Crystal, Space group, Case, Method, Result
Rb2VO(P2O7), P2_12_12_1, "(011)-oriented surface, terminated by O (out of 3 O), with 2 O (out of 3 O) and RbO beneath", r2SCAN+U, "V magnetic moment (topmost sites, within atomic spheres) 0.71 μB"
ZnVSF5, P-1, "(010)-oriented surface, terminated by a half-occupied layer of V, with 3 F beneath", DFT-r2SCAN, "V magnetic moment (topmost sites, within atomic spheres) 1.24 μB"
Rb2Co3S4, Ibam, "(112)-oriented surface, terminated by a half-occupied layer of Co, with RbS beneath", DFT-r2SCAN, "Co magnetic moment (topmost sites, within atomic spheres) 2.09 μB"
YWO4, Cmmm, "(111)-oriented surface, O-terminated, with O and YW beneath", r2SCAN+U, "W magnetic moment (topmost sites, within atomic spheres) 0.33 μB"
CaMnSn, P4/nmm, "(101)-oriented surface, Ca-terminated, with Mn beneath", DFT-r2SCAN, "Mn magnetic moment (topmost sites, within atomic spheres) 4.23 μB"
C14H18Cu2N2O14, P-1, "(01-1) surface, ending in H (out of HO) over HO, 2 H, 2 H, O (out of HO) and H", r2SCAN+rVV10, "Cu magnetic moment (topmost sites, within atomic spheres) 0.68 μB"
MoPt2-type VPt2, Immm, "(001) surface, ending in Pt over V", DFT-r2SCAN, "V magnetic moment (topmost sites, within atomic spheres) 1.61 μB"
MgCu2-type ScFe2, -, "(110)-oriented surface, terminated by a half-occupied layer of Fe, with ScFe beneath", DFT-r2SCAN, "Fe magnetic moment (topmost sites, within atomic spheres) 2.88 μB; Sc magnetic moment (topmost sites, within atomic spheres) 0.61 μB"
Rb2CoCl4, Pnma, "(001) surface, ending in Rb over 2 Cl, pattern: 1 of 2 that end so", r2SCAN+U+rVV10, "Co magnetic moment (topmost sites, within atomic spheres) 2.56 μB"